crystal  symmetry  functional  result
tetragonal Ca$_{2}$Pd$_{5}$Sb$_{2}$  P4/mmm, no. 123  DFT (r2SCAN)  resistivity times mean free path along worst axis 17.2 ×10⁻¹⁶ Ω m²
tetragonal Ho$_{2}$Ni$_{2}$Sn  P4/mbm, no. 127  DFT (r2SCAN)  resistivity times mean free path along worst axis 19.7 ×10⁻¹⁶ Ω m²
Ti2CrGe6  C222  DFT (r2SCAN)  resistivity times mean free path along worst axis 73.4 ×10⁻¹⁶ Ω m²
tetragonal SbAs$_{2}$P  P4mm, no. 99  DFT (r2SCAN)  resistivity times mean free path along worst axis 267 ×10⁻¹⁶ Ω m²
LiBa2Cu3Sb4  P-4m2  DFT (r2SCAN)  resistivity times mean free path along worst axis 62.0 ×10⁻¹⁶ Ω m²
monoclinic Mg$_{2}$In$_{6}$Sn  C2/m, no. 12  DFT (r2SCAN)  resistivity times mean free path along worst axis 14.7 ×10⁻¹⁶ Ω m²
tetragonal CaPt$_{4}$P$_{2}$  P4$_{2}$/mnm, no. 136  DFT (r2SCAN)  resistivity times mean free path along worst axis 21.3 ×10⁻¹⁶ Ω m²
La4PdPtI2  P2/m  r2SCAN+rVV10  resistivity times mean free path along worst axis 144 ×10⁻¹⁶ Ω m²
Ba4AgAu3  Pm  DFT (r2SCAN)  resistivity times mean free path along worst axis 34.7 ×10⁻¹⁶ Ω m²
rhombohedral YCoRu$_{2}$Ga$_{4}$  R$\bar{3}$m, no. 166  DFT (r2SCAN)  resistivity times mean free path along worst axis 45.3 ×10⁻¹⁶ Ω m²
tetragonal Y$_{2}$MgAu$_{3}$Ga$_{4}$  P$\bar{4}$m2, no. 115  DFT (r2SCAN)  resistivity times mean free path along worst axis 19.4 ×10⁻¹⁶ Ω m²
orthorhombic MoPd$_{6}$Pt  Amm2, no. 38  DFT (r2SCAN)  resistivity times mean free path along worst axis 23.7 ×10⁻¹⁶ Ω m²; spin polarisation of current 10 %
hexagonal YTaB$_{4}$  P6/mmm, no. 191  DFT (r2SCAN)  resistivity times mean free path along worst axis 28.9 ×10⁻¹⁶ Ω m²
tetragonal CaMg$_{9}$Au$_{2}$  I4$_{1}$/amd, no. 141  DFT (r2SCAN)  resistivity times mean free path along worst axis 29.3 ×10⁻¹⁶ Ω m²
tetragonal CoPt$_{4}$Cu  P4/mmm, no. 123  DFT (r2SCAN)  resistivity times mean free path along worst axis 21.4 ×10⁻¹⁶ Ω m²
rhombohedral Sc$_{2}$AuSe  R$\bar{3}$m, no. 166  DFT (r2SCAN)  resistivity times mean free path along worst axis 20.2 ×10⁻¹⁶ Ω m²